[DFT-LDA] rhombohedral Ta2WCo9 (space group R3m, no. 160): cell volume V (hexagonal axes) = 399.0 Å³, number of formula units Z = 3, volume per atom = 11.08 Å³
[r²SCAN+rVV10] orthorhombic Tl2Ag2HfTe4 (space group C222, no. 21): unit-cell volume = 578.5 Å³, number of atoms in the cell = 18, volume per atom = 32.14 Å³
[PBE+D3(BJ)] hexagonal SbTaC2 (space group P63mc, no. 186): unit cell volume (8 atoms) = 141.8 Å³
[DFT (PBE)] paraelectric lithium metaniobate: unit-cell volume (hexagonal axes) = 325.7 Å³, number of atoms in the cell = 30